* Y4SiTe3 (space group Cmmm): r²SCAN+rVV10 R at λ = 450 nm 26 %, R at λ = 550 nm 31 %, R at λ = 633 nm 32 %, R at λ = 650 nm 31 %
* FeNi₅Pt₂ (space group I4/mmm): r²SCAN R at λ = 450 nm 65 %, R at λ = 550 nm 70 %, R at λ = 633 nm 71 %, R at λ = 650 nm 71 %